Calculated properties

- tetragonal In₂ZnGeN₄ [I4̄2m], carriers: electrons: PBEsol, with HSE06's band energies μe (best axis, full e–ph matrix elements) 2400 cm2/V·s, in-plane (basal) mobility of electrons in a uniaxial crystal 2400 cm2/V·s, electron mobility along [001] (tetragonal) or [0001] (trigonal or hexagonal) 2300 cm2/V·s, μ(m*_DOS/m0)^(3/2) for electrons 120 cm2/V·s, electron momentum relaxation time 190 fs, magnitude of the Seebeck coefficient at an electron concentration of 10¹⁸ cm⁻³ in that model 200 uV/K